Computed values

Formula; Symmetry; Functional; Remark; Result
Co3NiB4; Cm; DFT-PBEsol; -; conventional cell volume (Z = 2) 122.3 Å³
LaNiGa; P-6m2; MACE-MPA-0 (machine-learned potential); -; "conventional cell volume (3 atoms) 63.85 Å³; volume per atom 21.28 Å³"
Ag2CaSn3; P6/mmm, No. 191; MS-PBEl; -; "conventional cell volume 154.8 Å³; number of formula units Z 1"
HfPbGe2O8; C2/m; DFT-PBEsol; -; "conventional cell volume 271.8 Å³; number of atoms in the cell 24"
Sn4WO11; P-1; DFT-r2SCAN; -; "conventional cell volume 383.7 Å³; number of formula units Z 2"
RuAl; P42/mmc; TPSS; -; "conventional cell volume (8 atoms) 112.7 Å³; volume per atom 14.08 Å³"
B6O2RbSc4; R-3m, No. 166; r²SCAN+rVV10; -; "conventional cell volume (hexagonal axes) 441.9 Å³; number of atoms in the cell 39"
Al12Co4Cu; C2/m, No. 12; DFT-r2SCAN; -; "conventional cell volume 1402 Å³; number of atoms in the cell 102"
LiS2Tl; Pna21, No. 33; r²SCANh; -; conventional cell volume (16 atoms) 378.6 Å³
AlO2STi4; P-6m2, No. 187; DFT-HSE06; -; "conventional cell volume (8 atoms) 97.87 Å³; volume per atom 12.23 Å³"
Zr3N4; Fd-3m; DFT-HSE06; -; conventional cell volume (56 atoms) 754.5 Å³
BiHHf; P-6m2, No. 187; optB86b-vdW; -; "conventional cell volume (3 atoms) 50.49 Å³; volume per atom 16.83 Å³"
La2O5SrZn; P4/mmm, No. 123; DFT-r2SCAN; -; conventional cell volume (Z = 1) 144.0 Å³
LiNaTe2Zn; P3m1, No. 156; DFT-HSE06; -; "conventional cell volume 132.5 Å³; number of atoms in the cell 5"
AuClTe2; Cmcm, No. 63; r²SCAN+D3(BJ); -; conventional cell volume (Z = 4) 425.5 Å³
TiNbWAl; Cmm2; DFT-HSE06; -; "conventional cell volume (Z = 2) 130.9 Å³; volume per atom 16.36 Å³"
Al(NO3)2F; P-1; r²SCAN+rVV10; -; "conventional cell volume 107.8 Å³; number of atoms in the cell 10"
Mo11Ta5; P4/mmm, No. 123; DFT-r2SCAN; -; "conventional cell volume 260.3 Å³; number of formula units Z 1"
Bi2Fe2Ni2O9; P21/c, No. 14; PBE+U; -; "conventional cell volume 414.3 Å³; number of formula units Z 2; volume per atom 13.81 Å³"
Hf4NbN5; I4/mmm; DFT-PBEsol; -; conventional cell volume (20 atoms) 223.3 Å³
AlGaSc; I4/mmm, No. 139; SG4; -; conventional cell volume (12 atoms) 215.6 Å³
AuBiNb2O6; Pmm2, No. 25; MACE-MPA-0 (machine-learned potential); doubtful: it relaxed to a cell whose proportions differ from the given one's by over 8%; conventional cell volume (Z = 1) 148.0 Å³
La5NiTe2; Pbam, No. 55; DFT-PBEsol; -; "conventional cell volume 465.3 Å³; number of formula units Z 2"
Cu2O8Pt3; C2/m, No. 12; r²SCAN+U; -; conventional cell volume (26 atoms) 295.9 Å³